At the r2SCAN level, CdNa2Si (P6_3/mmc, hexagonal) shows a density ρ of 3.12 g/cm^3, an atomization energy per atom of 1.98 eV/atom and a total density of states (TDOS) at EF of 0.204 per eV per atom.